Computed values

AlGe2Si2As (Pmn21) by r²SCAN+rVV10 -> lattice thermal conductivity along the a axis at room temperature from the Boltzmann transport equation with r2SCAN 54.98 W/m·K, κ_lat,b (300 K, BTE, r2SCAN) 31.29 W/m·K, lattice thermal conductivity κL in the c direction at room temperature from the phonon BTE with the r2SCAN functional 38.69 W/m·K, phonon mean-free-path at a normalised accumulated thermal conductivity of 0.5 at room temperature (Peierls–Boltzmann equation, r²SCAN) 567.6 nm, r2SCAN-BTE orientationally averaged lattice thermal conductivity at room temperature in the isotopically pure limit 45.10 W/m·K, four-phonon scattering fraction for heat-carrying modes at room temperature from the Boltzmann transport equation with r2SCAN 7.2 %